DFT results

* bct Sn [I4/mmm]: r2SCAN K0 50 GPa [measured: bulk modulus 56.65 GPa (body-centered tetragonal, high-pressure phase, extrapolated to zero pressure, diamond anvil XRD)]